DFT results

crystal  space group  theory  result
In3Nb4Ta2C3  C2/c  r2SCAN meta-GGA  partial DOS of Ta 5d states at E_F per eV and Ta atom 0.61; partial DOS of Nb 4d states at E_F per eV and Nb atom 0.76; partial DOS of In 5s states at E_F per eV and In atom 0.004; partial DOS of In 5p states at E_F per eV and In atom 0.13; partial DOS of C 2p states at E_F per eV and C atom 0.063
RhCoSc4  C2/c  r2SCAN meta-GGA  partial DOS of Sc 3d states at E_F per eV and Sc atom 0.63; partial DOS of Co 3d states at E_F per eV and Co atom 0.22; partial DOS of Rh 4d states at E_F per eV and Rh atom 0.21
Ca6PdSi2  P-62m  r2SCAN meta-GGA  partial DOS of Ca 3d states at E_F per eV and Ca atom 0.46; partial DOS of Pd 4d states at E_F per eV and Pd atom 0.021; partial DOS of Si 3p states at E_F per eV and Si atom 1.13
InPd3Zr2  P-3m1  r2SCAN meta-GGA  partial DOS of Zr 4d states at E_F per eV and Zr atom 1.04; partial DOS of Pd 4d states at E_F per eV and Pd atom 0.25; partial DOS of In 5s states at E_F per eV and In atom 0.033; partial DOS of In 5p states at E_F per eV and In atom 0.46